[r2SCAN+U] Ca₂TiMoO₆ in P1̄, #2: vibrational entropy at 50 K = 7 J/(mol K), vibrational entropy at 100 K = 37 J/(mol K), vibrational entropy at 200 K = 117 J/(mol K), vibrational entropy at 298 K = 188 J/(mol K), vibrational entropy at 600 K = 340 J/(mol K), vibrational entropy at 1000 K = 462 J/(mol K)